| crystal | symmetry | method | volume of the unit cell [Å³] | number of atoms in the cell |
|---|---|---|---|---|
| RbSc2OTe2 | P4/mmm | r2SCAN meta-GGA | 159.5 | 6 |
| Cs4MgCdGe2 | C2/m | DFT (PBEsol) | 638.3 | 16 |